First-principles data

Q: What does DFT (r2SCAN) give for BGe3Hf5 in #193?
A: The heat of formation is -0.80 eV atom⁻¹.

Task: estimate the DFT (r2SCAN) result for BaInSi2Y3 in #6.
Answer: heat of formation -0.71 eV atom⁻¹

Q: What does r²SCAN+U+rVV10 give for Ag2Cl8K3Mn in #164?
A: The heat of formation is -1.45 eV atom⁻¹.

Q: What does DFT (r2SCAN) give for CrMoN4Y in #11?
A: The heat of formation is -0.94 eV atom⁻¹.

Task: estimate the DFT (r2SCAN) result for BaSe4V in #1.
Answer: heat of formation -1.24 eV atom⁻¹

Q: What does HSEsol give for Ba3Zr2S7 in P42/mnm?
A: The heat of formation is -2.13 eV atom⁻¹.

Task: estimate the hybrid DFT (HSE06) result for As2Ba3OZn in #123.
Answer: heat of formation -1.36 eV atom⁻¹

Task: estimate the hybrid DFT (HSE06) result for H5Rb4Tl in #166.
Answer: heat of formation -0.04 eV atom⁻¹

Q: What does PET-MAD-S 1.6 (machine-learned potential) give for AgAu2AsTe4 in I-42m?
A: The heat of formation is 0.03 eV atom⁻¹.

Task: estimate the DFT (r2SCAN) result for Ag2GeMgTe4 in #31.
Answer: heat of formation -0.33 eV atom⁻¹

Q: What does DFT (r2SCAN) give for TaZn2 in P63/mmc?
A: The heat of formation is -0.16 eV atom⁻¹.

Task: estimate the r²SCAN+rVV10 result for CeCsS2 in #194.
Answer: heat of formation -2.13 eV atom⁻¹

Q: What does DFT (LDA) give for ordered Cd0.8Zn0.2S in #160 (remark: doubtful: it includes the strain energy of another functional's geometry)?
A: The heat of formation is -0.69 eV atom⁻¹.

Q: What does r²SCAN+D4 give for Sb3AsTe6 in R3m?
A: The heat of formation is -0.09 eV atom⁻¹.

Task: estimate the DFT (r2SCAN) result for Al2FeTi2 in #141.
Answer: heat of formation -0.28 eV atom⁻¹

Task: estimate the DFT (r2SCAN) result for Co6Ga5Zr in #65.
Answer: heat of formation -0.24 eV atom⁻¹

Q: What does r²SCAN+U give for BiNiO3 in R3?
A: The heat of formation is -1.18 eV atom⁻¹.

Q: What does rVV10 give for MgNi5Sn in #123?
A: The heat of formation is -0.03 eV atom⁻¹.

Task: estimate the r²SCAN+U+rVV10 result for Mg2O3V in #71.
Answer: heat of formation -2.75 eV atom⁻¹

Q: What does r²SCAN+rVV10 give for ThGeS4 in I41/amd?
A: The heat of formation is -1.28 eV atom⁻¹.

Q: What does DFT (r2SCAN) give for As2EuNiV in #119?
A: The heat of formation is -0.87 eV atom⁻¹.

Task: estimate the DFT (PBEsol) result for AsAu4K2P in #5 (superlattice with a 3 + 3 repeat).
Answer: heat of formation -0.27 eV atom⁻¹

Q: What does DFT (PBEsol) give for CaGe2Rh2 in #139?
A: The heat of formation is -0.83 eV atom⁻¹.

Task: estimate the DFT (r2SCAN) result for AlScSn in #139.
Answer: heat of formation -0.49 eV atom⁻¹